Computed values

Within r2SCAN+U, orthorhombic NaSrTiF<sub>6</sub> [No. 19] is found to have an absolute difference between majority- and minority-spin VBM energies of 4.56 eV and an absolute difference between majority- and minority-spin CBM energies of 0.65 eV. Within r2SCAN meta-GGA, AgZn3F8 [Cm] is found to have an absolute difference between majority- and minority-spin VBM energies of 0.02 eV and an absolute difference between majority- and minority-spin CBM energies of 3.40 eV. M'-ytterbium tantalate was studied in r2SCAN meta-GGA, where its absolute difference between majority- and minority-spin VBM energies equals 0.26 eV and its absolute difference between majority- and minority-spin CBM energies equals 3.37 eV. orthorhombic TlUSeS<sub>2</sub> [No. 59] was studied in r2SCAN+rVV10, where its absolute difference between majority- and minority-spin VBM energies equals 0.01 eV and its absolute difference between majority- and minority-spin CBM energies equals 0.87 eV. monoclinic NaV<sub>2</sub>O<sub>4</sub> [No. 15] was studied in r2SCAN+U, where its absolute difference between majority- and minority-spin VBM energies equals 2.38 eV and its absolute difference between majority- and minority-spin CBM energies equals 0.93 eV. monoclinic Rb<sub>3</sub>Ba<sub>2</sub>RhO<sub>6</sub> [No. 12] was studied in r2SCAN meta-GGA, where its absolute difference between majority- and minority-spin VBM energies equals 0.30 eV and its absolute difference between majority- and minority-spin CBM energies equals 1.57 eV. Within r2SCAN+U, monoclinic Rb<sub>2</sub>Sr<sub>2</sub>NpO<sub>6</sub> [No. 12] is found to have an absolute difference between majority- and minority-spin VBM energies of 0.17 eV and an absolute difference between majority- and minority-spin CBM energies of 0.12 eV. rhombohedral CsRu(NH<sub>3</sub>)<sub>6</sub>(ClO<sub>4</sub>)<sub>2</sub>Cl<sub>2</sub> [No. 148] was studied in r2SCAN+rVV10, where its absolute difference between majority- and minority-spin VBM energies equals 0.45 eV and its absolute difference between majority- and minority-spin CBM energies equals 2.95 eV. monoclinic Ba<sub>2</sub>WF<sub>8</sub> [No. 12] was studied in r2SCAN+U, where its absolute difference between majority- and minority-spin VBM energies equals 2.62 eV and its absolute difference between majority- and minority-spin CBM energies equals 0.97 eV. Within r2SCAN meta-GGA, monoclinic AmI<sub>2</sub>·2H<sub>2</sub>O [No. 15] is found to have an absolute difference between majority- and minority-spin VBM energies of 2.51 eV and an absolute difference between majority- and minority-spin CBM energies of 0.40 eV. Within r2SCAN+U, PbNp(PO4)2 [R-3] is found to have an absolute difference between majority- and minority-spin VBM energies of 0.64 eV and an absolute difference between majority- and minority-spin CBM energies of 0.53 eV. Within r2SCAN+U, orthorhombic Cu<sub>2</sub>NiTeO<sub>6</sub> [No. 24] is found to have an absolute difference between majority- and minority-spin VBM energies of 0.10 eV and an absolute difference between majority- and minority-spin CBM energies of 0.08 eV. Hg3MoTe2F6 [C2/m] was studied in r2SCAN+U+rVV10, where its absolute difference between majority- and minority-spin VBM energies equals 1.22 eV and its absolute difference between majority- and minority-spin CBM energies equals 0.21 eV. Within r2SCAN+U, trigonal CsInNpF<sub>6</sub> [No. 149] is found to have an absolute difference between majority- and minority-spin VBM energies of 0.34 eV and an absolute difference between majority- and minority-spin CBM energies of 0.24 eV. Within r2SCAN+U, monoclinic CuCrV<sub>4</sub>O<sub>12</sub> [No. 5] is found to have an absolute difference between majority- and minority-spin VBM energies of 0.11 eV and an absolute difference between majority- and minority-spin CBM energies of 0.06 eV. Within r2SCAN+U, orthorhombic NaMn<sub>2</sub>CrF<sub>8</sub> [No. 65] is found to have an absolute difference between majority- and minority-spin VBM energies of 3.03 eV and an absolute difference between majority- and minority-spin CBM energies of 1.35 eV. Within r2SCAN meta-GGA, monoclinic BaAgF<sub>4</sub> [No. 15] is found to have an absolute difference between majority- and minority-spin VBM energies of 0.83 eV and an absolute difference between majority- and minority-spin CBM energies of 3.26 eV. spinel Li<sub>2</sub>MgMn<sub>3</sub>O<sub>8</sub> was studied in r2SCAN+U, where its absolute difference between majority- and minority-spin VBM energies equals 0.34 eV and its absolute difference between majority- and minority-spin CBM energies equals 0.52 eV. Within r2SCAN+U+rVV10, CsV(C2O4)2·6H2O [C2/m] is found to have an absolute difference between majority- and minority-spin VBM energies of 1.03 eV and an absolute difference between majority- and minority-spin CBM energies of 0.85 eV. Within r2SCAN+U, triclinic Fe<sub>15</sub>O<sub>16</sub> [No. 1] is found to have an absolute difference between majority- and minority-spin VBM energies of 0.06 eV and an absolute difference between majority- and minority-spin CBM energies of 0.17 eV. Within r2SCAN+rVV10, monoclinic FrTiTe<sub>2</sub> [No. 15] is found to have an absolute difference between majority- and minority-spin VBM energies of 0.64 eV and an absolute difference between majority- and minority-spin CBM energies of 0.26 eV. Within r2SCAN meta-GGA, BaU2S5 [P21/c] is found to have an absolute difference between majority- and minority-spin VBM energies of 0.75 eV and an absolute difference between majority- and minority-spin CBM energies of 0.83 eV. BaFePuO6 [P-31c] was studied in r2SCAN+U, where its absolute difference between majority- and minority-spin VBM energies equals 0.33 eV and its absolute difference between majority- and minority-spin CBM energies equals 0.20 eV. Within r2SCAN meta-GGA, tetragonal SrEuCu<sub>2</sub>S<sub>2</sub>F<sub>2</sub> [No. 99] is found to have an absolute difference between majority- and minority-spin VBM energies of 1.55 eV and an absolute difference between majority- and minority-spin CBM energies of 0.19 eV.